Simulation summary

Compound & Symmetry & Method & Remark & Result \\
\hline
cubic perovskite strontium metasilicate & - & GAM & - & unit cell volume (5 atoms) 50.85 Å³ \\
tetragonal HfTaGe & I4/mmm, #139 & HSE & - & unit-cell volume 219.2 Å³; number of atoms in the cell 12; volume per atom 18.27 Å³ \\
monoclinic Ce8B4C5N3 & Cm, #8 & r2SCAN+rVV10 & - & unit cell volume (40 atoms) 582.4 Å³ \\
RuIr4 & I4/m & r2SCAN+rVV10 & - & cell volume 139.3 Å³; number of formula units Z 2 \\
rhombohedral CuCoS2 & R-3m, #166 & GGA-PBEsol & - & volume of the unit cell (hexagonal axes, 12 atoms) 186.3 Å³ \\
monoclinic Ag3MnI2Cl6 & C2/m, #12 & r2SCAN+U+rVV10 & - & cell volume V 596.6 Å³; number of atoms in the cell 24 \\
Mg4SnTe5 & Imm2 & GGA-PBEsol & - & unit cell volume (Z = 2) 706.9 Å³ \\
W4Ni3 & Fmm2 & GGA-PBE & - & unit cell volume (28 atoms) 391.2 Å³; volume per atom 13.97 Å³ \\
hexagonal TlCu(CO3)(OH) & P63/m, #176 & r2SCAN+U+rVV10 & - & cell volume V (Z = 6) 607.7 Å³ \\
orthorhombic YPdAg & Pnma, #62 & r2SCAN+rVV10 & - & conventional cell volume (Z = 4) 242.9 Å³; volume per atom 20.24 Å³ \\
D019 Fe3Sn & - & HSE12s & doubtful: the cells may be in different spin or electronic states, so their differences needn't come from the stated change & volume of the unit cell 124.8 Å³; number of atoms in the cell 8 \\
cubic Pd2ZnBi & Fm-3m, #225 & GGA-PBE & - & conventional cell volume (Z = 4) 289.7 Å³; volume per atom 18.10 Å³ \\
hexagonal nickel monophosphide & P63/mmc, #194 & r²SCAN & - & volume of the conventional unit cell (Z = 2) 49.24 Å³ \\
Cu4Mn7O16 & P2/m & r²SCAN & - & cell volume 275.4 Å³; number of formula units Z 1; volume per atom 10.20 Å³ \\
monoclinic MgAsTe2Br & C2/m, #12 & MACE-MPA-0 (machine-learned potential) & - & unit cell volume (Z = 4) 662.0 Å³ \\
demicheleite-(I) (bismuth thioiodide) & - & PBEsol+D3 & - & cell volume V (Z = 4) 339.7 Å³ \\